Sn$_{4}$SSe$_{2}$Te (No. 6) was studied in rev-vdW-DF2, where its unit cell volume equals 223.8 Å³, its number of formula units Z equals 1 and its volume per atom equals 27.98 Å³. Within r2SCAN+D3(BJ), SnPbCu$_{2}$La$_{2}$ (No. 187) is found to have a unit cell volume (Z = 1) of 150.0 Å³. Within PBE, D03 Fe$_{3}$Si is found to have a unit cell volume (16 atoms) of 175.6 Å³. Y2ScNiCu2Al3 (Amm2) was studied in vdW-DF3-opt2, where its unit cell volume (Z = 2) equals 319.1 Å³ and its volume per atom equals 17.73 Å³.